Computed values

| Formula | Space group | Method | Remark | Result |
|---|---|---|---|---|
| CoZr on a-HfO2 | - | r²SCAN with HSE06 band edges | a learned potential made the glass; doubtful | Schottky barrier height for holes 4.42 eV |
| Ta2Cr4Al3C3 | C2/c, no. 15 | r²SCAN | - | worst-axis ρ_0λ 90.1 ×10⁻¹⁶ Ω m² |